Calculated properties

Crystal & Symmetry & Functional & Result \\
\hline
Fe4Co3PdB4 & Amm2 & PET-OMat-S (machine-learned potential) & volume of the unit cell (Z = 2) 223.6 Å³ \\
Ag$_{2}$PSbSr$_{2}$ & Amm2 & HSE12s & volume of the unit cell 314.6 Å³; number of formula units Z 2; volume per atom 26.22 Å³ \\
perovskite KZnF3 & Pm-3m & r2SCAN+rVV10 & volume of the unit cell (5 atoms) 65.30 Å³ \\
silicon tetrafluoride & I$\bar{4}$3m & HSE06+D3 & volume of the unit cell 159.3 Å³; number of formula units Z 2; volume per atom 15.93 Å³ \\
AlTa$_{2}$W & P4/mmm & PBEsol & volume of the unit cell 66.13 Å³; number of formula units Z 1 \\
AlAsIn$_{2}$P$_{2}$ & Cm & PET-OMat-S (machine-learned potential) & volume of the unit cell (Z = 2) 303.4 Å³ \\
AlB2-type manganese diboride & P6/mmm & PET-OMat (a learned potential that was trained on PBE), at its own relaxed structure and not DFT's & volume of the unit cell (3 atoms) 22.62 Å³ \\
C$_{2}$VZr & R$\bar{3}$m & PBE & volume of the unit cell (hexagonal axes) 130.6 Å³; number of atoms in the cell 12 \\
NH4BC4N4 & I41/a & r2SCAN+rVV10 & volume of the unit cell (Z = 4) 695.5 Å³ \\
yavapaiite-type BaMoO$_{8}$P$_{2}$ & - & PBEsol & volume of the unit cell (Z = 2) 342.6 Å³ \\
MgAg2Sn & P4/mmm & PET-OMAD-S (machine-learned potential) & volume of the unit cell (4 atoms) 75.57 Å³ \\
Mo$_{3}$N$_{6}$Nb$_{2}$Ti & P3m1 & PET-OMat-S (machine-learned potential) & volume of the unit cell (12 atoms) 124.4 Å³ \\
AuCaP & P6$_{3}$/mmc & MACE-MPA-0 (machine-learned potential) & volume of the unit cell 125.3 Å³; number of atoms in the cell 6 \\
germanium difluoride & P4$_{1}$2$_{1}$2 & r2SCAN & volume of the unit cell 197.4 Å³; number of atoms in the cell 12; volume per atom 16.45 Å³ \\
Ca3Ti2O7 & Imm2 & PBEsol & volume of the unit cell 287.7 Å³; number of formula units Z 2; volume per atom 11.99 Å³ \\
Co4AlB & I422 & r2SCAN & volume of the unit cell (12 atoms) 122.8 Å³ \\
CsMnO$_{2}$ & Pnma & HSE06 & volume of the unit cell 305.8 Å³; number of atoms in the cell 16; volume per atom 19.11 Å³ \\
NiIr3Ga4 & Im-3m & r2SCAN & volume of the unit cell 216.9 Å³; number of atoms in the cell 16 \\
CdCuO2 & P3m1 & PBEsol & volume of the unit cell (Z = 3) 161.3 Å³ \\
K2OsF6 & P-3m1 & r2SCAN+rVV10 & volume of the unit cell 128.3 Å³; number of formula units Z 1; volume per atom 14.26 Å³ \\
Ag$_{7}$In & Fmmm & r2SCAN & volume of the unit cell 569.5 Å³; number of atoms in the cell 32 \\
ClISb$_{2}$Te$_{2}$ & P3m1 & PBE+D3(BJ) & volume of the unit cell 196.9 Å³; number of formula units Z 1 \\
In6AlP2As5 & Cm & PBEsol & volume of the unit cell 743.6 Å³; number of formula units Z 2 \\
AsGaInSb & R3m & PET-OMat-S (machine-learned potential) & volume of the unit cell (hexagonal axes, 12 atoms) 362.1 Å³ \\